First-principles data

HISS gives a neutral Fe-on-Pt antisite (Fe_{Pt}) in tetragonal PtRh₂Fe (space group P4/mmm, No. 123) (32-atom host supercell) a DOS near EF (about ±0.4 eV) of 0.450 states/eV per atom, a degree of spin polarisation around EF of 14.44 %, a net spin magnetization integrated over the cell of 41.37 μB and a largest local spin magnetic moment μ_spin of 3.748 μB.